crystal	symmetry	system	theory	result
monoclinic CrP2O7	P2_1/c	-	r2SCAN+U	shortest P–O bond length 1.52 angstrom; shortest Cr–O bond length 1.88 angstrom
monoclinic Tl2CrUSe4	P2/m	-	r2SCAN+rVV10	shortest Cr–Se bond length 2.64 angstrom; shortest U–Se bond length 2.83 angstrom; shortest Tl–Se bond length 3.23 angstrom
Ag2ZnSiSe4	I-4	Mn on Zn's site	r2SCAN with HSE06 band edges	unpaired electron number in the q = 0 state 5
Ag5SF5	C2/m	-	DFT (r2SCAN)	reflectivity at 450 nm 11 %; reflectivity at 550 nm 35 %; reflectivity at 633 nm 34 %; reflectivity at 650 nm 31 %